DFT results

DFT-LDA gives ordered In0.75Ga0.25P0.25Sb0.75 (space group Pm) a volume of 30 Å3/atom.